Within r²SCAN, Zr4TlB7 (P-6m2) is found to have a cell volume V (Z = 2) of 287.8 Å³.
Within rev-vdW-DF2, WMoP2I2 (Pmc21) is found to have a volume of the conventional unit cell of 265.8 Å³ and a number of formula units Z of 2.
Within B1WC, ordered Zn0.5Cd0.5O (Cm) is found to have a conventional cell volume of 328.3 Å³ and a number of atoms in the cell of 24.
ScAlO3 (R3c) was studied in GGA-PBE, where its conventional cell volume (hexagonal axes, Z = 6) equals 301.5 Å³.
CuTiO3 (P-1) was studied in r2SCAN+U, where its cell volume equals 105.7 Å³, its number of formula units Z equals 2 and its volume per atom equals 10.57 Å³.
B1 ZrC was studied in rSCAN, where its volume of the unit cell (Z = 4) equals 104.2 Å³.
Ni9Fe2Sn (Immm) was studied in PET-OMat-S (machine-learned potential), where its cell volume V (24 atoms) equals 279.7 Å³ and its volume per atom equals 11.66 Å³.
Within GGA-PBE, V2MnFe (P4/mmm) is found to have a conventional cell volume (4 atoms) of 47.38 Å³.